With DFT (r2SCAN), we obtain for IrSi2 in No. 225 a net magnetic moment of 0.00 μB/formula unit.
Calculations on Ba4Ga2O7 in No. 14 with DFT (r2SCAN) yield a net magnetic moment of 0.00 μB/formula unit.